crystal  space group  case  functional  remark  result
SiO$_2$ (10-10) [P3$_2$21]/Ta$_2$O$_5$ (100) [C2/c] junction  -  -  r²SCAN+rVV10  -  shortest distance across 1.64 Å
C40 tantalum disilicide  -  calculated at 600 K  r²SCAN  metallic, and in good metals electrons carry most of the heat; by r2SCAN, their part is 25 W/(m K) at 300 K; the lattice part leaves out scattering by electrons, so may be too high  lattice thermal conductivity 8.8 W/(m K); isotopically pure lattice thermal conductivity 8.8 W/(m K); lattice thermal conductivity in 100 nm grains 5.2 W/(m K); lattice thermal diffusivity 3.2 mm²/s; isochoric heat capacity 2.77 MJ/(m³ K); heat capacity weighted anharmonic linewidth percent of frequency 1.2
tetragonal VPt$_{12}$Ga$_3$  P4/mmm  -  r²SCAN  -  shear modulus 83.8 GPa; Young's modulus 225 GPa; Poisson ratio 0.34; density 18.1 g/cm³; hydrostatic bulk modulus 242 GPa; universal anisotropy index 0.14
tetragonal ScTi$_2$Al$_4$  I4/mmm  -  r²SCAN  -  shear modulus 71.5 GPa; Young's modulus 175 GPa; Poisson ratio 0.22; density 3.37 g/cm³; hydrostatic bulk modulus 104 GPa; universal anisotropy index 0.48
tetragonal NbRhPdPt  I-4m2  -  r²SCAN  -  shear modulus 104 GPa; Young's modulus 274 GPa; Poisson ratio 0.32; density 13.6 g/cm³; hydrostatic bulk modulus 252 GPa; universal anisotropy index 0.85
A15 Mo$_3$Al  -  -  r²SCAN  -  plasma frequency 4.20 eV; rms Fermi velocity 4.95 ×10⁵ m/s; resistivity times mean free path 14.4 ×10⁻¹⁶ Ω m²
orthorhombic AgCu$_3$S$_2$  Ibam  -  HSE  -  theoretical least direct gap 2.05 eV; theoretical band gap with spin-orbit coupling 1.72 eV
NiPdAl2  P4/mmm  -  r²SCAN  -  resistivity times mean free path along worst axis 8.67 ×10⁻¹⁶ Ω m²
trigonal AlH$_4$  P-31m  -  r²SCAN+rVV10  -  energy of formation -0.02 eV per atom
Ca2Si  Fm-3m  (111) surface  r²SCAN  -  surface ionization energy 2.88 eV
SrHfRh2  P4/mmm  -  r²SCAN  -  bulk modulus 104 GPa
tetragonal RuIn$_3$  P4$_2$/mnm  -  r²SCAN + spin-orbit coupling  The undoped crystal's own electrons and holes change the coefficient by 10 μV/K or more up to 10¹⁹ per cm³ at 600 K and up to 10²⁰ at 900 K, and the second set's often at heavier doping and lower temperature too. Those values hang on the gap, and on giving electrons and holes the same relaxation time. HSE06 gives these bands a gap of 0.56 eV  undoped carriers of each sign (300 K) 2.5e+16 per cm³; undoped carriers of each sign (600 K) 4.7e+18 per cm³; undoped carriers of each sign (900 K) 3.9e+19 per cm³
ZnBe2Te3  Cc  at 600 K  r²SCAN  -  lattice thermal conductivity 7.9 W/(m K); isotopically pure lattice thermal conductivity 8.1 W/(m K); lattice thermal conductivity in 100 nm grains 4.1 W/(m K); lattice thermal diffusivity 4.8 mm²/s; isochoric heat capacity 1.63 MJ/(m³ K); heat capacity weighted anharmonic linewidth percent of frequency 1.7
P42/mbc SeO2(100) on R-3c Al2O3(11-23)  -  -  r²SCAN+rVV10  -  work of separation 0.557 J/m²; shortest distance across 1.87 Å; interface dipole -1.58 eV
orthorhombic SrPd$_{12}$  Immm  neutral Pd vacancy defect (site 1 of 3), supercell size: 26 atoms, chemical potential limit: Pd-rich  r²SCAN+D3(BJ)  doubtful: it includes the strain energy of another functional's geometry  defect formation energy 1.46 eV
Os (10-10) [P6$_3$/mmc]/SiC (110) [F-43m] junction  -  -  r²SCAN+rVV10  this method failed a lab check: work of separation  work of separation 3.96 J/m²
rhombohedral CaSnS$_3$  R-3  -  r²SCAN  -  volume 24.0 Å³ per atom
alpha-quartz germanium dioxide  P3$_1$21  N-Al pair (N$_{O}$–Al$_{Ge}$)  HSE  -  transition level above valence band (+1/0) 2.24 eV; transition level below conduction band (+1/0) 3.23 eV; transition level above valence band (0/-1) 2.95 eV; transition level below conduction band (0/-1) 2.51 eV; transition level above valence band (-1/-2) 4.41 eV; transition level below conduction band (-1/-2) 1.06 eV
ScCo6Ga5  Cmmm  -  r²SCAN  -  largest spin moment within a sphere 0.82 μB
Mg8PtSn2  Immm  -  r²SCAN  -  absorption of a small sphere in water (400 to 700 nm) 8.8 μm²/μm³; absorption of a small sphere in water (700 to 1350 nm) 3.5 μm²/μm³
Rh2ZnGe  P4/mmm  -  MACE-MPA-0 (machine-learned potential)  -  bulk modulus 176 GPa
Fe3Sn2S2  R-3m  -  r²SCAN  -  states at the Fermi level per eV per atom of its element (Fe 3d) 0.73; states at the Fermi level per eV per atom of its element (Sn 5s) 0.024; states at the Fermi level per eV per atom of its element (Sn 5p) 0.21; states at the Fermi level per eV per atom of its element (S 3p) 0.15
tetragonal Gd$_2$Sc$_2$O  P4/mmm  at a pressure of 8 GPa  GGA-PBEsol  -  net moment 2.81 μB per atom
tetragonal Cs$_2$SrPa$_2$O$_7$  I4/mmm  -  r²SCAN shifted to the HSE06 gap + spin-orbit coupling  -  onset of direct absorption at 1 per μm 5.12 eV; theoretical onset above band gap 0.54 eV; onset of direct absorption at 10 per μm 5.92 eV; direct absorption at 589 nm 0.00 per μm; efficiency of an ideal solar cell 0.5 μm thick by direct absorption 0.0 %